First-principles data

compound, space group, system, theory, remark, result, measured
NaNpTaO₆, "P-31c, #163", -, r²SCAN, -, formation energy -2.9 eV/atom, -
Rb₆BiSb, "P-6m2, #187", -, r2SCAN shifted to the HSE06 gap + spin-orbit coupling, -, refractive index at long wavelengths 2.87; electronic permittivity 8.26; refractive index at 589 nm 2.53; birefringence at long wavelengths 0.229; birefringence at 589 nm 0.343; onset of direct absorption at 1 per μm 0.42 eV, -
Y₆MoO₁₂, "R-3, #148", "molybdenum self-interstitial (Moᵢ), Δμ at the growth limit of lowest defect ΔHf", r2SCAN with HSE06 band edges, further charges may be stable, formation energy with Fermi level at valence band top (charge +6) -11.77 eV; formation energy with Fermi level at valence band top (charge +5) -10.00 eV; formation energy with Fermi level at valence band top (charge +4) -7.69 eV; formation energy with Fermi level at valence band top (charge +3) -5.19 eV; formation energy with Fermi level at valence band top (charge +2) -1.90 eV, -
Na₄CoTeO₆, "P2/c, #13", temp. 300 K, r2SCAN+U, -, median free path (heat carriers) 30 nm; median speed (heat carriers) 3.4 km/s; median lifetime (heat carriers) 7.6 ps, -
GaAl₃P₄, "P-43m, #215", "antisite gallium on the aluminum sublattice (GaAl), Δμ at the growth limit of lowest defect ΔHf", r2SCAN with HSE06 band edges, -, formation energy with Fermi level in mid gap 0.01 eV, -
RbCu2VS4, Ama2, -, r²SCAN, -, bulk modulus 25 GPa, -
Be2Zn3Se4Te, R3m, -2% biaxial strain in the (11-20) plane, HSE06, -, calculated band gap 2.6 eV, -
Tl2TcI2Cl4, C2/m, -, r2SCAN+rVV10, -, Curie Weiss temperature -69 K, -
HgCd(SCN)4, I-4, -, r²SCAN, -, electron density of states mass 1.9 m_e; effective density of conduction states at 300 K 6.7e+19 per cm³; distance to the next conduction band 1.92 eV; hole mass 13 m_e; hole density of states mass 17 m_e; effective density of valence states at 300 K 1.8e+21 per cm³, -
TlMn2SbCl8, C2/m, -, r2SCAN+U+rVV10, -, "electrons per atom (filled shells, Tl 6s) 2.0; band centre from the valence band top (filled shells, Tl 6s) -2.90 eV; electrons per atom (filled shells, Tl 6p) 0.8; electrons per atom (filled shells, Mn 3d) 5.2; band centre from the valence band top (filled shells, Mn 3d) -3.01 eV; electrons per atom (filled shells, Sb 5s) 2.0", -
CaFeTeO6, P312, -, r2SCAN+U, "Force constants that were fitted to randomly displaced supercells do give a clearly imaginary mode, which these waves may have missed", rms displacement along one axis at 298 K (Ca) 0.087 Å; rms displacement along one axis at 298 K (Fe) 0.073 Å; rms displacement along one axis at 298 K (Te) 0.068 Å; rms displacement along one axis at 298 K (O) 0.088 Å, -
Sr₃NiC₄, "C2/m, #12", -, r²SCAN, -, bulk modulus 57 GPa, -
(001)-oriented Ti₂IrRh surface, "Cmcm, #63", 8.5 Å thick, PBEsol, -, calculated band gap 0.0 eV, -
Na₅PS, "P4/mmm, #123", -, SOGGA, without LO-TO splitting, highest zone-center phonon frequency 240 cm-1, -
LiIrSn₄, "I4/mcm, #140", -, r²SCAN, -, net magnetic moment 0.0 μB/atom, -
La (001) bonded to TaN (11−20) (ε-TaN type), -, -, r2SCAN+rVV10, this method failed its lab check, work of separation 2.58 J/m²; work of adhesion (at most twice the metal's surface energy) 1.68 J/m²; contact angle 0 degrees, -
Pmmn CrSBr(001) on Pbcm PbO(100), -, -, r2SCAN+rVV10, -, work of separation 0.21 J/m²; shortest distance across 3.67 Å; interface dipole 0.66 eV, -
RbK₂LaCl₆, "R3, #146", "+4.5% [0001] uniaxial strain, lateral dimensions fixed", PBEsol, -, static dielectric constant 6, -
SrHfO₃, "Cmcm, #63", (010) plane strained biaxially by +3%, PBEsol, -, calculated band gap 3.7 eV, "unstrained SrHfO3 (cubic perovskite, Pm-3m): band gap = 6.1 eV"
LaAg₂Al₂, "I4/mmm, #139", -, vdW-DF3-opt2, -, volume 21 Å³/atom, -
(101)-oriented ErAsTe surface, "Pnma, #62", terminated by ErTe over Te, r²SCAN, 4f levels left out, tensile surface stress averaged over directions 0.8 N/m, -
Au₃Bi₃Te₅Se, "Cm, #8", -, HSE06, -, formation energy -0.1 eV/atom, -
RbS2IO8, C2/m, -, r²SCAN, has imaginary modes; without LO-TO splitting, highest zone-center phonon frequency 1326 cm-1, -
NbTa2Fe3, P4/mmm, -, PBEsol, -, transverse speed of sound in a polycrystal 2.351 km/s; elastic Debye temperature 328.0 K, -